A C-on-O substitution in Ca$_{3}$WO$_{6}$ (tricalcium tungstate) [R-3, no. 148] (site 18f at 0.03 0.19 0.4) was studied in r2SCAN with HSE06 band edges (remark: further charges may be stable), where its no. of unpaired e⁻ (charge +4) equals 0.00, its no. of unpaired e⁻ (charge +2) equals 0.00, its no. of unpaired e⁻ (charge +1) equals 1, its no. of unpaired e⁻ (charge -1) equals 1 and its no. of unpaired e⁻ (charge -2) equals 0.00.
Within r2SCAN with HSE06 band edges, a P-on-Si substitution in Cu$_{2}$S$_{3}$Si [Cmc2$_{1}$, no. 36] is found to have a no. of unpaired e⁻ (charge +1) of 0.00, a no. of unpaired e⁻ (charge 0) of 1 and a no. of unpaired e⁻ (charge -1) of 0.00.
An Al-on-Ti substitution in Ag$_{2}$O$_{9}$Ti$_{4}$ [C2/m, no. 12] (site 4i at 0.3 0 0.61) was studied in r2SCAN with HSE06 band edges (remark: further charges may be stable), where its no. of unpaired e⁻ (charge 0) equals 1 and its no. of unpaired e⁻ (charge -1) equals 0.00.
Li in an interstitial position in H$_{3}$NO$_{6}$Sr$_{2}$ [P-62m, no. 189] was studied in r2SCAN with HSE06 band edges, where its no. of unpaired e⁻ (charge +1) equals 0.00, its no. of unpaired e⁻ (charge 0) equals 1 and its no. of unpaired e⁻ (charge -1) equals 0.00.
A Ta-on-Hf substitution in CdI2-type hafnium disulphide was studied in r2SCAN+rVV10 with HSE06 band edges, where its no. of unpaired e⁻ (charge +1) equals 0.00 and its no. of unpaired e⁻ (charge 0) equals 1.
Within r2SCAN with HSE06 band edges, interstitial Na in ZrO2 [Pca21] (remark: further charges may be stable) is found to have a no. of unpaired e⁻ (charge +1) of 0.00 and a no. of unpaired e⁻ (charge 0) of 1.
Within r2SCAN+rVV10 with HSE06 band edges, a Li-on-Mg substitution in ordered Mg$_{0.75}$Hg$_{0.25}$Te [P-43m, no. 215] is found to have a no. of unpaired e⁻ (charge +1) of 0.00, a no. of unpaired e⁻ (charge 0) of 1 and a no. of unpaired e⁻ (charge -1) of 0.00.
A C-on-O substitution in Cu$_{2}$O$_{4}$Sr [I4$_{1}$/a, no. 88] was studied in r2SCAN with HSE06 band edges (remark: further charges may be stable), where its no. of unpaired e⁻ (charge +1) equals 1.
A Si-on-vanadium substitution in maricite-type AgMgO$_{4}$V was studied in r2SCAN with HSE06 band edges (remark: further charges may be stable), where its no. of unpaired e⁻ (charge 0) equals 1 and its no. of unpaired e⁻ (charge -1) equals 0.00.
Mn on Sc's site in Sc2TeSe2 [Immm] was studied in r2SCAN+rVV10 with HSE06 band edges, where its no. of unpaired e⁻ (charge 0) equals 4 and its no. of unpaired e⁻ (charge -1) equals 5.
Within r2SCAN with HSE06 band edges, a Ti antisite on the Sr site in Ruddlesden–Popper O$_{7}$Sr$_{3}$Ti$_{2}$ [I4/mmm, no. 139] (site 4e at 0 0 0.18) (remark: further charges may be stable) is found to have a no. of unpaired e⁻ (charge +2) of 0.00 and a no. of unpaired e⁻ (charge +1) of 1.
A Nb-on-Ti substitution in K$_{2}$TiO$_{3}$ (potassium metatitanate) [Cmcm, no. 63] was studied in r2SCAN with HSE06 band edges (remark: further charges may be stable), where its no. of unpaired e⁻ (charge +1) equals 0.00 and its no. of unpaired e⁻ (charge 0) equals 1.
Within r2SCAN with HSE06 band edges, a Mn-on-Al substitution in Al$_{5}$As$_{3}$S$_{3}$ [Pmm2, no. 25] (site 2h at 0.5 0.18 0.5) is found to have a no. of unpaired e⁻ (charge +1) of 3, a no. of unpaired e⁻ (charge 0) of 4 and a no. of unpaired e⁻ (charge -1) of 5.
A La-on-Sr substitution in rock-salt strontium sulphide was studied in r2SCAN+rVV10 with HSE06 band edges (remark: further charges may be stable), where its no. of unpaired e⁻ (charge +1) equals 0.00 and its no. of unpaired e⁻ (charge 0) equals 1.
Within r2SCAN with HSE06 band edges, interstitial Ca in CaMg3(CO3)4 [R32] (remark: further charges may be stable) is found to have a no. of unpaired e⁻ (charge +2) of 0.00, a no. of unpaired e⁻ (charge +1) of 1 and a no. of unpaired e⁻ (charge 0) of 0.00.
Within r2SCAN+rVV10 with HSE06 band edges, an O-on-Se substitution in B1 barium selenide is found to have a no. of unpaired e⁻ (charge +2) of 0.00, a no. of unpaired e⁻ (charge +1) of 1 and a no. of unpaired e⁻ (charge 0) of 0.00.
Within r2SCAN with HSE06 band edges, V on Cu's site in CuPdSbS3 [P212121] (remark: further charges may be stable) is found to have a no. of unpaired e⁻ (charge +2) of 2, a no. of unpaired e⁻ (charge +1) of 3 and a no. of unpaired e⁻ (charge 0) of 4.
Within r2SCAN with HSE06 band edges, a Zn antisite on the Na site in NaZnPO$_{4}$ (sodium zinc phosphate) [P2$_{1}$/c, no. 14] is found to have a no. of unpaired e⁻ (charge +1) of 0.00, a no. of unpaired e⁻ (charge 0) of 1 and a no. of unpaired e⁻ (charge -1) of 0.00.
F on Se's site in Si2Se3S [Cm] (site 2a at 0.12 0 0.35) was studied in r2SCAN+rVV10 with HSE06 band edges, where its no. of unpaired e⁻ (charge +1) equals 0.00, its no. of unpaired e⁻ (charge 0) equals 1 and its no. of unpaired e⁻ (charge -1) equals 0.00.
An Al-on-C substitution in B$_{4}$C (boron carbide) [Cm, no. 8] (site 2a at 0.82 0 0.7) was studied in r2SCAN with HSE06 band edges, where its no. of unpaired e⁻ (charge +1) equals 0.00 and its no. of unpaired e⁻ (charge 0) equals 1.
An O monovacancy in zircon lutetium orthovanadate was studied in r2SCAN with HSE06 band edges (remark: further charges may be stable), where its no. of unpaired e⁻ (charge +2) equals 0.00, its no. of unpaired e⁻ (charge +1) equals 1 and its no. of unpaired e⁻ (charge 0) equals 0.00.
A Mn-on-W substitution in Ba$_{2}$O$_{6}$SrW [C2/m, no. 12] was studied in r2SCAN with HSE06 band edges, where its no. of unpaired e⁻ (charge +1) equals 4 and its no. of unpaired e⁻ (charge -2) equals 3.
Within r2SCAN+rVV10 with HSE06 band edges, a Zn monovacancy in As$_{2}$K$_{4}$Zn [R-3m, no. 166] is found to have a no. of unpaired e⁻ (charge +1) of 1 and a no. of unpaired e⁻ (charge 0) of 0.00.
Within r2SCAN with HSE06 band edges, Sr on Ag's site in AgMg2InS4 [I-42m] (remark: further charges may be stable) is found to have a no. of unpaired e⁻ (charge +1) of 0.00 and a no. of unpaired e⁻ (charge 0) of 1.
Within r2SCAN with HSE06 band edges, a F-on-O substitution in Na$_{4}$O$_{8}$Pt$_{3}$Ti [C2/m, no. 12] (site 8j at 0.04 0.26 0.32) is found to have a no. of unpaired e⁻ (charge +1) of 0.00, a no. of unpaired e⁻ (charge 0) of 1 and a no. of unpaired e⁻ (charge -1) of 0.00.
Within r2SCAN with HSE06 band edges, a N monovacancy in wurtsalt N$_{2}$ZnZr (site 1c at 2/3 1/3 0.19) (remark: further charges may be stable) is found to have a no. of unpaired e⁻ (charge +3) of 0.00, a no. of unpaired e⁻ (charge +2) of 1, a no. of unpaired e⁻ (charge +1) of 0.00, a no. of unpaired e⁻ (charge 0) of 1, a no. of unpaired e⁻ (charge -1) of 0.00 and a no. of unpaired e⁻ (charge -2) of 1.
An O monovacancy in Ba$_{2}$FO$_{3}$Sc [I4mm, no. 107] (site 4b at 0 0.5 0.14) was studied in r2SCAN with HSE06 band edges (remark: further charges may be stable), where its no. of unpaired e⁻ (charge +2) equals 0.00, its no. of unpaired e⁻ (charge +1) equals 1 and its no. of unpaired e⁻ (charge 0) equals 0.00.
Within r2SCAN with HSE06 band edges, a Nb antisite on the Sc site in ScNbO$_{4}$ (scandium niobate) [Pnc2, no. 30] is found to have a no. of unpaired e⁻ (charge +2) of 0.00, a no. of unpaired e⁻ (charge +1) of 1, a no. of unpaired e⁻ (charge 0) of 2, a no. of unpaired e⁻ (charge -1) of 1 and a no. of unpaired e⁻ (charge -2) of 0.00.
A B monovacancy in Mg$_{3}$BN$_{3}$ (magnesium boron nitride) [P4/mmm, no. 123] was studied in r2SCAN with HSE06 band edges (remark: further charges may be stable), where its no. of unpaired e⁻ (charge +1) equals 0.00, its no. of unpaired e⁻ (charge -1) equals 0.00 and its no. of unpaired e⁻ (charge -2) equals 1.
Pb on Zn's site in ZnInGaO4 [R3m] was studied in r2SCAN with HSE06 band edges (remark: further charges may be stable), where its no. of unpaired e⁻ (charge +2) equals 0.00, its no. of unpaired e⁻ (charge +1) equals 1 and its no. of unpaired e⁻ (charge 0) equals 0.00.
A Mg antisite on the Sn site in Cu$_{2}$MgSnSe$_{4}$ (copper magnesium tin selenide) [I-4, no. 82] was studied in r2SCAN with HSE06 band edges (remark: further charges may be stable), where its no. of unpaired e⁻ (charge -1) equals 1 and its no. of unpaired e⁻ (charge -2) equals 0.00.
Within r2SCAN+rVV10 with HSE06 band edges, a P self-interstitial in InP (indium(III) phosphide) is found to have a no. of unpaired e⁻ (charge +3) of 0.00, a no. of unpaired e⁻ (charge +2) of 1, a no. of unpaired e⁻ (charge +1) of 0.00, a no. of unpaired e⁻ (charge 0) of 1 and a no. of unpaired e⁻ (charge -1) of 0.00.